1. Zr3C2As (space group No. 194): DFT-r2SCAN cell volume (Z = 2) 183.7 Å³
2. MnP-type PdSi: PET-OMAD-S (machine-learned potential) cell volume V (Z = 4) 116.2 Å³, volume per atom 14.53 Å³
3. BaSrTi2O6 (space group No. 107): DFT-r2SCAN volume of the unit cell (20 atoms) 249.2 Å³
4. Rb2CuAuC4 (space group No. 47): MACE-MPA-0 (machine-learned potential) (remark: doubtful: it relaxed to a cell whose proportions differ from the given one's by over 8%) unit cell volume (8 atoms) 200.8 Å³, volume per atom 25.10 Å³